Simulation summary

formula & space group & system & method & volume [Å³ per atom] \\
\hline
Sc5RuAl2 & Pbam & - & DFT (r2SCAN) & 20.1 \\
CaNi4In2 & I4/mcm & - & DFT (r2SCAN) & 16.4 \\
Na2SrSbH & P4/mmm & - & rev-vdW-DF2 & 23.7 \\
Ta3TiB4 & #25 & +1.2% uniaxial strain along [001] & DFT (r2SCAN) & 11.2 \\